According to G0W0@r²SCAN (with r²SCAN's spin-orbit coupling added), Na2ZnGeO4 (Pc) has a computed direct QP gap (G₀W₀+SOC) of 5.74 eV and a computed offset of the smallest direct gap above the band gap in G0W0 with SOC of 0.07 eV. At the G0W0@r²SCAN (with r²SCAN's spin-orbit coupling added) level, Cd2SiS4 (I-4) shows a computed direct QP gap (G₀W₀+SOC) of 3.79 eV and a computed offset of the smallest direct gap above the band gap in G0W0 with SOC of 0.27 eV. At the G0W0@r²SCAN (with r²SCAN's spin-orbit coupling added) level, Be2GaAl5Si2N10 (P21) shows a computed direct QP gap (G₀W₀+SOC) of 6.67 eV and a computed offset of the smallest direct gap above the band gap in G0W0 with SOC of 0.00 eV.